PrSi in Pnma; DFT (r2SCAN); electron phonon coupling lambda: 0.40; three lowest branches share of lambda: 20 %; superconducting temperature without 4f moments: 0.29 K; superconducting temperature anisotropic without 4f moments: 0.35 K; superconducting temperature by McMillan's formula without 4f moments: 0.34 K; superconducting temperature by Allen and Dynes formula without 4f moments: 0.34 K